| Crystal | Symmetry | Method | Volume [Å³ per atom] |
|---|---|---|---|
| HfAg | P4/nmm | r2SCAN+rVV10 | 19.1 |
| Y2Cr2C3 | C2/m | r²SCAN | 13.5 |